r2SCAN run on CaInF5 (C2/c) finished: total spin moment = 0.00 μB per formula unit
r²SCAN+rVV10 run on RePTe (#31) finished: magnetic moment per formula unit = 0.00 μB
r2SCAN run on Mg4TiPt5 (#123) finished: net magnetic moment = 0.69 μB per formula unit
HSEsol run on CsPb30Se30Br (#148) finished: total magnetic moment per formula unit = 0.00 μB
r²SCAN+U run on Ca3CdCr8O16 (#115) finished: net magnetic moment = 24.00 μB/formula unit
PBEsol run on Cu2ZrTe3 (#12) finished: total spin moment = 0.00 μB/formula unit
r2SCAN run on CrCoPd2 (#123) (remark: doubtful; another spin order may be lower) finished: magnetic moment = 5.63 μB/formula unit
PBE run on CaSn2F6 (#72) finished: net magnetic moment = 0.00 μB/formula unit
r²SCAN+U run on LiNiC3O6 (#162) finished: total spin moment = 0.00 μB per formula unit
HSE06 run on Na3BSe3 (C2/c) finished: total magnetic moment = 0.00 μB/formula unit
PBE run on Ag3Cu2CoSn2 (R3m) (remark: another spin order may be lower) finished: total magnetic moment = 1.46 μB/formula unit
r²SCAN+U run on Y2V3O9 (#4) finished: net magnetic moment = 3.00 μB per formula unit
r²SCAN+D4 run on Bi2TeS2 (R3m) finished: total magnetic moment = 0.00 μB per formula unit
r²SCAN0 run on K2BeF4 (#62) finished: magnetic moment = 0.00 μB/formula unit
r2SCAN run on Ca4PtO6 (#167) finished: total spin moment per formula unit = 0.00 μB
vdW-DF2 run on CrPt4AuP (#123) (remark: another spin order may be lower) finished: magnetic moment = 3.89 μB/formula unit
PW91 run on CoRh2O4 (Fd-3m) (remark: other calculations of this phase find no net moment) finished: net moment = 3.00 μB/formula unit
PBE+U run on Li3Fe3TiO8 (R-3m) (remark: other calculations of this phase find no net moment) finished: total magnetic moment = 5.00 μB/formula unit
r²SCAN+D4 run on Zr2Ir2BiSb (#156) finished: net magnetic moment = 0.00 μB per formula unit
BEEF-vdW run on BaAl2 (#227) finished: total magnetic moment = 0.00 μB per formula unit
PBEsol run on Mn3Pt2Fe3 (#166) (remark: not the ground state) finished: magnetic moment per formula unit = 15.77 μB
r2SCAN run on KSrNb2O6 (P4/mmm) finished: total spin moment = 0.00 μB/formula unit
r2SCAN run on Cu3WAsSe3 (#160) finished: total magnetic moment = 0.00 μB per formula unit
HSE06 run on MgZn3S4 (#215) finished: magnetic moment = 0.00 μB per formula unit